DFT results

Al2 Mo3 Nb3 in Pmm2 by PBEsol -> θD from the mean sound velocity 450.9 K
MnPt5Cu4 in Pmma by r2SCAN -> DOS at the Fermi level 0.50 per eV per atom
Sc2Rh3Ir3B4 in P2/m by r2SCAN -> 44 component of the elastic stiffness tensor in Voigt notation 138 GPa, 55 component of the elastic stiffness tensor in Voigt notation 132 GPa, 66 component of the elastic stiffness tensor in Voigt notation 132 GPa, 15 component of the elastic stiffness tensor in Voigt notation 0.1 GPa, 25 component of the elastic stiffness tensor in Voigt notation -2.5 GPa, 35 component of the elastic stiffness tensor in Voigt notation -4.1 GPa
As1 In4 N1 P1 Sb1 in Cm by PET-OMat-S+D3(BJ) (machine-learned potential) -> lowest zone-centre optic mode frequency (negative when imaginary) 35.41 1/cm
kyanite-type Al2GeO5 in P-1, at 300 K by r2SCAN -> frequency below which phonons contribute 50% of κL in 100 nm grains 121 1/cm, frequency below which phonons contribute 90% of κL in 100 nm grains 291 1/cm
Sc1 Si5 V5 in C2/m by r2SCAN -> enthalpy of formation -0.64 eV atom⁻¹
Ca1 Gd2 O4 in Pnma, at a temperature of 300 K by r2SCAN -> lattice thermal conductivity along the a axis 1.8 W m-1 K-1, lattice thermal conductivity κl in the b direction 3.8 W m-1 K-1, phonon thermal conductivity parallel to c 1.6 W m-1 K-1
AuBe in P213 by r2SCAN -> total magnetic moment per atom 0.00 Bohr magnetons per atom
Ag1 Ga1 Te2 in P4̄m2 by HSE06 + spin-orbit coupling -> carrier concentration n = p in the undoped material at room temperature 2.5e+15 cm⁻³, carrier concentration n = p in the undoped material at 600 K 2.6e+17 cm⁻³, carrier concentration n = p in the undoped material at 900 K 2.1e+18 cm⁻³
K1 Nb1 Nd2 O6 in P2₁/c by r2SCAN -> enthalpy of formation -3.15 eV atom⁻¹
Pd5GaP in P4/mmm by r²SCAN + spin-orbit coupling (remark: The undoped crystal's own electrons and holes change the coefficient by 10 μV/K or more up to 10²⁰ per cm³ at 300 K, up to 10²¹ at 600 K and up to 10²¹ at 900 K, and the second set's often at heavier doping and lower temperature too. Those values, of which some even have their sign reversed, hang on the overlap, and on giving electrons and holes the same relaxation time. r2SCAN can close a real gap) -> Seebeck coefficient at zero doping and 300 K with 1/τ(E) ∝ DOS(E) 8 μV/K, Seebeck coefficient at zero doping and 600 K with 1/τ(E) ∝ DOS(E) 11 μV/K, Seebeck coefficient at zero doping and 900 K with 1/τ(E) ∝ DOS(E) 12 μV/K
N2 Si1 in Pa3̄, +1.2% [001] uniaxial strain by GFN1-xTB (tight binding) -> volume per atom 7.8 A^3/atom
ordered Hf₀.₅Zr₀.₅Si in Amm2 by r2SCAN -> plasma energy ħω_p 3.72 eV, vF,rms 6.40 ×10⁵ m/s, λ × ρ0 23.8 ×10⁻¹⁶ Ω m², ħω_p,min 3.46 eV, ωp,max 4.01 eV, resistivity × MFP along the best axis 22.1 ×10⁻¹⁶ Ω m²
Fe1 Ni1 S4 in P2₁/c, at a temperature of 300 K by r2SCAN -> frequency below which phonons contribute 50% of κL in 100 nm grains 133 1/cm, frequency below which phonons contribute 90% of κL in 100 nm grains 268 1/cm
As2 Ca1 O7 Sr1 in P1̄, free carriers (electrons) by r²SCAN + spin-orbit coupling -> maximum power factor per unit relaxation time (PF/τ) at room temperature 2.9 ×10¹⁰ W/(m K² s), maximum power factor per unit relaxation time (PF/τ) at 600 K 7.8 ×10¹⁰ W/(m K² s), maximum power factor per unit relaxation time (PF/τ) at 900 K 14 ×10¹⁰ W/(m K² s)
Br1 Gd1 I1 in Pm by r²SCAN+rVV10 shifted to the HSE06 gap -> long-wavelength refractive index 2.64, high-frequency relative permittivity 6.95, index of refraction n for 589 nm light 2.36, birefringence Δn at long wavelengths 0.911, optical birefringence at 589 nm 1.476, direct optical absorption onset E_onset at 1 μm⁻¹ 1.13 eV
Fe2 O6 Pt1 in Pnnm by r²SCAN+U -> total magnetic moment per atom 0.00 Bohr magnetons per atom
Mo1 Sc1 in P4/nmm by r2SCAN -> volume per atom 19.6 A^3/atom
Co1 Cr1 Te2 in P2₁/c by r²SCAN+rVV10 -> D(EF) with spin-orbit interaction 0.15 per eV per atom
SrNi2Bi2 in P21/m by r2SCAN -> DOS at the Fermi level 0.56 per eV per atom
RbYS₂(0001) [R3̄m]/MoTe₂(0001) [P6₃/mmc] interface by r²SCAN+rVV10 with HSE06 band edges -> VBO (RbYS₂ relative to MoTe₂) 0.677 eV, CBO (RbYS₂ relative to MoTe₂) 2.69 eV
Cd3 S1 Te2 in Cc, temperature: 300, mass of: S, mass: 127.6 by Boltzmann equation in r²SCAN, with S's mass set to 127.6 -> average lattice thermal conductivity at room temperature (BTE, r2SCAN) with the atomic mass of one element changed 3.96 W m-1 K-1, lattice thermal conductivity along the most conductive direction at room temperature (BTE, r2SCAN, atomic mass of one element changed) 4.11 W m-1 K-1, lattice thermal conductivity along the least conductive direction at room temperature (BTE, r2SCAN, one element's atomic mass modified) 3.85 W m-1 K-1, κ_lat anisotropy ratio (max/min) at room temperature from the r2SCAN phonon BTE with mass substitution on a single element 1.07, isotopically pure average lattice thermal conductivity at room temperature (r2SCAN, BTE, one element's mass changed) 3.99 W m-1 K-1, average frequency-normalised phonon broadening at room temperature from Boltzmann transport in r2SCAN with a modified mass for one element 2.22 %
Mo2 Ni3 O11 Se1 in P1̄, (010) surface, outermost layer half a plane of O, subsurface Se by r²SCAN+U -> sphere-integrated magnetic moment of the topmost nickel atoms 1.67 μB
ThNI in P4/nmm, sheet, 1 layer by HSE06+D3(BJ) -> calculated bandgap energy 3.87 eV